Task: estimate the AM05 result for Rh₃MnAs₄ [#6].
Answer: density of states within about 0.2 eV of the Fermi level 0.421 states/eV per atom, spin polarisation near the Fermi level -5.03 % and largest spin moment on one atom 1.315 μB

Q: What does AM05 give for Ru₅Mo₃ [#123] (in the W₅Mo₃ lattice)?
A: The density of states within about 0.2 eV of the Fermi level is 1.112 states/eV per atom.